First-principles data

compound	symmetry	functional	result
nickel manganese oxide NiMn₂O₄	Cmc2₁, orthorhombic	r2SCAN+U	cell volume V 268.5 Å³; number of formula units Z 4
sodium manganese iridium oxide Na₂MnIrO₆	C2/m, monoclinic	r2SCAN+U	cell volume V 206.6 Å³; number of atoms in the cell 20; volume per atom 10.33 Å³
molybdenum vanadium sulfide MoVS₄	P2/m, monoclinic	r2SCAN+D3(BJ)	cell volume V (Z = 1) 103.9 Å³
FeCl₂F₆	R-3, rhombohedral	rev-vdW-DF2	cell volume V (hexagonal axes, Z = 3) 402.8 Å³